{"compound": "Sn3TiO8", "space_group": "Immm", "method": "r2SCAN+D3(BJ)", "mixing energy relative to SnO2 and TiO2 in the P42/mnm structure [meV per atom]": 24.72}